Crystal  Symmetry  Case  Theory  Remark  Result
RbCoFe2Cl8  P-1  -  DFT (r2SCAN)  -  average cobalt spin moment with its induced spin polarisation included 2.86 Bohr magnetons; average iron spin moment with its induced spin polarisation included 4.42 Bohr magnetons
Ti3Sn7O20  Cmmm, No. 65  substitutional nitrogen on the oxygen site (N_O), site 4h at 0.19 0 0.5  r2SCAN with HSE06 band edges  -  ZPL position for hole capture by a center of charge -1 1.99 eV; relaxation energy E_rel (hole capture, initial charge -1) 0.89 eV; average phonon energy ⟨ħω⟩ for hole trapping at a defect of charge -1 59 meV; lower bound on the HR factor for hole capture at charge -1 15.0; classical barrier for nonradiative hole capture in charge state -1 0.34 eV; PL peak position for radiative hole capture by the -1 charge state 1.10 eV
bilayer with MoSeS on top of MoTeSe  -  -  r2SCAN+rVV10  -  binding energy E_b 17.47 meV/Å²; d_int 3.417 Å; interfacial dipole 0.05 eV
Na2ScInBr6  R3, No. 146  -  r2SCAN+rVV10  -  magnitude of e²qQ/h at the In site 27.6 MHz; highest zero-field quadrupole resonance frequency of the In nuclei 4.59 MHz
ReIn  P6/mmm, No. 191  on the lattice of MnIn  SevenNet-0 (machine-learned potential)  -  minimum optical phonon frequency ω_min at the Γ point (imaginary modes negative) -47.67 1/cm
CrTi2O5  P-1, No. 2  -  hybrid DFT (HSE06)  -  calculated band gap 1.62 eV
NbCrFe  Imma  -  r2SCAN + spin-orbit coupling  -  orbital moment μ_L of Nb for b-axis magnetisation 0.001 Bohr magnetons; orbital moment μ_L of Cr for b-axis magnetisation -0.012 Bohr magnetons
Sr2AuGa7  P-4m2  -  DFT (r2SCAN)  -  calculated energy gap including spin-orbit interaction 0.00 eV
HfZr2NiPd3As4  Pm, No. 6  -  DFT (r2SCAN)  -  C46 2.5 GPa
In4NP2As  Pmm2  Ge substituting for P, 1 in 8  HSE12  -  electronic density of states near the Fermi level (within about 0.4 eV) 0.111 states/eV per atom
C10H14O4Pt  P-1, No. 2  at 2 GPa  HSE06+D3(BJ)  -  calculated band gap 3.49 eV
KZnAlAs2 (01-12) surface  P3m1, No. 156  -  r2SCAN+rVV10  -  γ_surf 0.59 J m-2
Be2TeSe  P-4m2  at 600 K  DFT (r2SCAN)  -  cubic-to-harmonic force ratio in percent at classical thermal displacements 23; four-phonon percentage of the total scattering rate of heat-carrying phonons 15; tunnelling contribution as a percentage of thermal conductivity 0.00
YCd2  P6/mmm, No. 191  -  DFT (r2SCAN)  -  number of 4d electrons per yttrium atom in filled states 2.5; occupied Y 4d band center relative to the Fermi level -1.65 eV; number of 4d electrons per cadmium atom in filled states 9.9; occupied Cd 4d band center relative to the Fermi level -9.02 eV
Ti2PS  R3m, No. 160  -  DFT (r2SCAN)  -  Ti–P nearest-neighbor distance 2.42 Å; Ti–S nearest-neighbor distance 2.54 Å
Ag2S  P212121, No. 19  electrons in the conduction band  r2SCAN + spin-orbit coupling  The undoped crystal's own electrons and holes change the coefficient by 10 μV/K or more up to 10¹⁹ per cm³ at 300 K, up to 10¹⁹ at 600 K and up to 10²⁰ at 900 K, and the second set's often at heavier doping and lower temperature too. Those values hang on the overlap, and on giving electrons and holes the same relaxation time. r2SCAN can close a real gap. HSE06 gives these bands a gap of 0.11 eV  max. power factor/τ (T = 300 K) 2.5 ×10¹⁰ W/(m K² s); max. power factor/τ (T = 600 K) 5.4 ×10¹⁰ W/(m K² s); max. power factor/τ (T = 900 K) 8.5 ×10¹⁰ W/(m K² s)
KLiCeBr5  C2/c  -  r2SCAN+U shifted to the HSE06 gap  -  real part of the refractive index for E ∥ c at 589 nm 1.62; refractive index n along [010] at λ = 589 nm 1.64; refractive index along a* (λ = 589 nm) 1.64
Sr2Ir3Sn  R-3m, No. 166  -  DFT (r2SCAN)  -  Fermi-level density of states 0.61 per eV per atom
Mo8Mn  I4/mmm, No. 139  -  DFT (r2SCAN)  -  average manganese spin moment with its induced spin polarisation included 2.88 Bohr magnetons
rock-salt PbSe  Fm-3m, No. 225  lead vacancy diffusion, ion charge: 2, path: the easiest  r2SCAN+rVV10 on a learned potential's paths  -  migration energy barrier 1.74 eV
Ir3Pt  R-3m  193Ir Mössbauer spectrum  DFT (r2SCAN)  -  mean isomer shift δ with respect to metallic iridium -0.07 mm/s
Ba4RhO  Cmcm, No. 63  -  DFT (r2SCAN)  -  mean Bader charge on barium atoms 0.86 e; mean Bader charge on rhodium atoms -1.98 e; mean Bader charge on oxygen atoms -1.47 e
Sr4Bi2O  I4/mmm  holes  r2SCAN + spin-orbit coupling  The undoped crystal's own electrons and holes change the coefficient by 10 μV/K or more up to 10¹⁸ per cm³ at 900 K, and the second set's often at heavier doping and lower temperature too. Those values hang on the gap, and on giving electrons and holes the same relaxation time. r2SCAN usually makes a gap too narrow. HSE06 gives these bands a gap of 0.86 eV  Seebeck coefficient (1e+18 cm⁻³ doping, 900 K) 434 uV/K; Seebeck coefficient (1e+19 cm⁻³ doping, 900 K) 368 uV/K; Seebeck coefficient (1e+20 cm⁻³ doping, 900 K) 185 uV/K; Seebeck coefficient (1e+21 cm⁻³ doping, 900 K) 50 uV/K
NaAgIn2Se4  R-3m, No. 166  temperature: 600, bands: hse06, carriers: holes, doping: 19  strained cells' levels (r2SCAN, without spin-orbit coupling)  -  deformation potential constant for holes 1.5 eV